First-principles data

According to hybrid DFT (HSE06), a V_{Cd} center in orthorhombic ordered Hg0.5Cd0.5S (Pna21, #33) has a transition level above valence band (+4/+2) of 0.24 eV, a transition level below conduction band (+4/+2) of 1.08 eV, a transition level above valence band (+2/0) of 0.67 eV, a transition level below conduction band (+2/0) of 0.65 eV, a transition level above valence band (0/-2) of 0.94 eV and a transition level below conduction band (0/-2) of 0.38 eV.